First-principles data

Calculations on Al6HfW (space group P4/mmm, tetragonal) with r²SCAN yield a resistivity times mean free path along worst axis of 33.9 ×10⁻¹⁶ Ω m². With r2SCAN with HSE06 band edges, we obtain for the point defect C_{N} in CaGeMg3N4 (space group Cm, monoclinic) (site 2a at 0.14 0 0.54, in equilibrium with the phases into which the crystal would decompose) a formation energy with Fermi level at valence band top (charge 0) of 4.33 eV and a formation energy with Fermi level at valence band top (charge -1) of 5.38 eV. With r²SCAN, we obtain for the (10-12) surface of V3SeCl7 (space group P3m1) (remark: may be polar) a surface energy of 0.19 J/m². With r2SCAN+U+rVV10, we obtain for Cl6UV (space group C2/m, monoclinic) a band centre from the valence band top (filled shells, Cl 3p) of -3.31 eV. With r2SCAN+rVV10, we obtain for CaCl6Np (space group R-3, rhombohedral) a volume of 28.1 Å³ per atom. With r²SCAN, we obtain for AgGe3La2Zn4 (space group P-4m2, tetragonal) a nearest neighbours (Zn–Ge) of 2.47 Å, a nearest neighbours (Ag–Zn) of 2.57 Å and a nearest neighbours (La–Ge) of 3.28 Å. Calculations on F6IrLa (space group Fm-3m, cubic) with HSE06 yield an electronic permittivity of 2.20, a refractive index of 1.48, a birefringence of 0.000, a reflectance below the gap of 0.038 and an electronic polarisability of 11.0 Å³ per formula unit. Calculations on C15H14BrN3O2S (space group P-1, triclinic) with HSE06 yield a computed least direct gap of 3.14 eV and a computed band gap with spin-orbit coupling of 3.11 eV. Calculations on ordered Sr0.75Ca0.25Zn2 (space group R3m, rhombohedral) with r²SCAN yield a volume of 21.6 Å³ per atom. With r2SCAN+rVV10, we obtain for NaH2AsO4·H2O (space group P2_1/m, monoclinic) an isochoric specific heat at 298 K of 0.842 J/(g K). Calculations on a cubic ScAl3 (110)/orthorhombic AlInN2 (100) [wurtzite (11-20)] junction with r2SCAN+rVV10 yield a shortest distance across of 1.81 Å and an interface dipole of 0.38 eV. With r²SCAN, we obtain for CoS2 (space group C2/m, monoclinic) a computed band gap of 0.00 eV. When CoS2 (Pa-3) is measured, the band gap is 0 eV (a metal, no gap). Calculations on the point defect O_{As} in AsCuGa2Te2 (space group I-4m2, tetragonal) (in the growth that favours it most) with r2SCAN+rVV10 with HSE06 band edges yield a formation energy with Fermi level at valence band top (charge -1) of 2.70 eV, a formation energy with Fermi level at valence band top (charge -2) of 3.87 eV and a formation energy with Fermi level at valence band top (charge -3) of 4.97 eV. Calculations on Cr7Ti6 (space group R-3m, rhombohedral) with PBEsol yield a shear modulus of 46 GPa and a Young's modulus of 127 GPa. Calculations on Cd2PPb2Sb3 (space group C2, monoclinic) (on the lattice of Cd2Ge2Sb3P) with HISS yield a computed band gap of 0.00 eV. Calculations on Sc2TiAlN (space group P4/mmm) with r²SCAN yield a field gradient Vzz (N) of -1.13 ×10²¹ V/m², a field gradient's asymmetry (N) of 0.00, a quadrupole coupling size (N) of 0.559 MHz and a highest NQR line (N) of 0.420 MHz. With HSE06, we obtain for Al2Ca4MgO14Si3 (space group P1, triclinic) an electronic permittivity of 2.70, a refractive index of 1.64, a birefringence of 0.005, a reflectance below the gap of 0.059 and an electronic polarisability of 26.1 Å³ per formula unit. Experimentally, Al2Ca4MgO14Si3 (phase not stated) has a refractive index of 1.653 (at 589 nm, in the basal plane). With r²SCAN, we obtain for ordered Ba1.5Sr0.5Ge (space group P-62m, hexagonal) a density of 4.76 g/cm³, an energy above competing phases of 37 meV/atom, a cohesive energy of 3.23 eV/atom and a states at Fermi level of 0.02 per eV per atom. With HSE06 + spin-orbit coupling, we obtain for the junction between InxGa1−xAs (x = 0.3125) and In0.5Al0.125Ga0.375As0.6875Sb0.3125, (001) orientation, at the in-plane lattice constant of InP a computed first layer's gap of 0.589 eV. Calculations on As2LaRh5 (space group Immm, orthorhombic) with r²SCAN yield a width of hyperbolic range of 0.00 eV and a mean interband ε2 from 800 to 2500 nm of 38. Calculations on C15H14FNO2 (space group C2, monoclinic) with r2SCAN+rVV10 shifted to the HSE06 gap yield a refractive index at 589 nm (at 20° from a) of 1.72, a refractive index at 589 nm (along b) of 1.82 and a refractive index at 589 nm (at 46° from c) of 1.96. With r²SCAN, we obtain for chalcopyrite ZnGeAs2 (space group I-42d) a formation energy of -0.23 eV per atom. In the lab, it shows a formation enthalpy of -73.2 kJ/mol, or -0.19 eV/atom. Calculations on BSCCO-2212 (Bi2CaCu2O8Sr2) (space group Ccc2, orthorhombic) with r2SCAN+U+rVV10 yield an energy above hull of 20 meV/atom, a density of 6.53 g/cm³ and a formation energy with spin-orbit coupling of -1.928 eV/atom. Experimentally, Bi2CaCu2O8Sr2 (2212, I4/mmm) has a density of 6.4 g/cm³. Calculations on Tm5(BO3)2F9 (space group C2/c) with r²SCAN yield a hole mass (along c) of 2.5 m_e and a hole mass (along b) of 25 m_e. With r²SCAN, we obtain for Ru2Y3Zn3 (space group Cmcm, orthorhombic) a plasma frequency of 3.13 eV, a rms Fermi velocity of 3.65 ×10⁵ m/s, a resistivity times mean free path of 19.1 ×10⁻¹⁶ Ω m², a lowest plasma frequency of 2.61 eV, a highest plasma frequency of 3.59 eV and a resistivity times mean free path along best axis of 14.0 ×10⁻¹⁶ Ω m². With r²SCAN, we obtain for La2MgSn2 (space group P4/mbm) an interband ε2 (3 eV) of 15 and an interband ε2 (5 eV) of 7.2. With r²SCAN, we obtain for B4OsPu (space group Pbam, orthorhombic) a nearest neighbours (B–B) of 1.74 Å, a nearest neighbours (Os–B) of 2.27 Å and a nearest neighbours (Pu–B) of 2.65 Å. With r²SCAN, we obtain for Zr3IrPd (space group Cmcm) a bulk modulus of 150 GPa. With r2SCAN+D3(BJ), we obtain for the point defect Vac_{W}⁰ (site 1 of 3) in S4Se4VW3 (space group Cm, monoclinic) (24-atom cell, from the pure elements) a formation energy of 5.32 eV. With r²SCAN, we obtain for the (100) surface of ScAlO3 perovskite (space group Pnma) (ending in 2 O over Sc) a filled surface states above valence top of 0.30 eV, an empty surface states below conduction bottom of 1.07 eV and a tensile surface stress averaged over directions of 1.7 N/m. With HSE06, we obtain for Nb3SnS5Se3 (space group P3m1) a density of states within about 0.4 eV of the Fermi level of 0.385 states/eV per atom. Calculations on GeP2Se6 (space group R3, rhombohedral) (at 300 K) with r2SCAN+rVV10 yield a median free path (heat carriers) of 48 nm, a median speed (heat carriers) of 2.0 km/s and a median lifetime (heat carriers) of 19 ps.